Calculated properties

[r²SCAN+rVV10] Sr2MgO2Br2 (I4/mmm): volume of the conventional unit cell (Z = 2) = 273.4 Å³, volume per atom = 19.53 Å³
[MACE-MPA-0 (machine-learned potential)] CaPt3Al2 (P6/mmm): unit cell volume = 108.1 Å³, number of atoms in the cell = 6
[revTPSS] ScOs2 (P63/mmc): volume of the unit cell = 195.8 Å³, number of formula units Z = 4
[r²SCAN] CuScSeS (P3m1): volume of the conventional unit cell = 78.80 Å³, number of atoms in the cell = 4, volume per atom = 19.70 Å³
[PET-OMAD-S (machine-learned potential)] AlTaO4 (Cmmm): conventional cell volume (Z = 2) = 123.9 Å³, volume per atom = 10.33 Å³
[WC] SiGe (Imm2): unit cell volume = 181.3 Å³, number of formula units Z = 4
[GGA-PBEsol] YZrFeAl3 (R3m): conventional cell volume (hexagonal axes, Z = 3) = 314.4 Å³
[BEEF-vdW] Pb4CdTe3Se2 (C2/m): conventional cell volume = 663.7 Å³, number of formula units Z = 2
[r²SCAN+rVV10] Cs2Cu2ZrSe4 (C222): conventional cell volume = 504.7 Å³, number of atoms in the cell = 18
[HSE] Li3AgGe2O6 (P21): unit cell volume (Z = 2) = 288.0 Å³
[MACE-MPA-0 (machine-learned potential)] BaPtIrGe2 (I-4m2): volume of the conventional unit cell (10 atoms) = 224.8 Å³
[GGA-PBEsol] La2ScInO6 (P21/c): cell volume V (20 atoms) = 269.7 Å³
[r²SCAN+D3(BJ)] Sb4Se3 (R-3m): volume of the unit cell (hexagonal axes) = 593.8 Å³, number of formula units Z = 3, volume per atom = 28.27 Å³
[r²SCAN] MnZrGeN3 (P1): cell volume V = 866.2 Å³, number of formula units Z = 12, volume per atom = 12.03 Å³
[GGA-PBEsol] K2SO4 (Pnma): unit cell volume = 430.4 Å³, number of formula units Z = 4
[r²SCAN] HfAgSi2 (P4/nmm): cell volume = 133.0 Å³, number of atoms in the cell = 8